Simulation summary

We ran r²SCAN on MnPtGa in F-43m and found that its modulus of elasticity in shear is 29 GPa and its E is 81 GPa.